Ba4 Co2 Gd2 O11 (Cm); DFT (r2SCAN); unit-cell volume 637.6 Å³; number of formula units Z 2
Mg1 Se4 W1 (P2/c); PET-OMAD-S (machine-learned potential); unit cell volume 277.4 Å³; number of formula units Z 2
N1 Ni2 Pr6 (C2/m); DFT (r2SCAN); unit cell volume (Z = 2) 475.4 Å³; volume per atom 26.41 Å³
Ge1 Mg4 Si1 (P4/mmm); DFT (PBE); volume of the conventional unit cell (6 atoms) 130.6 Å³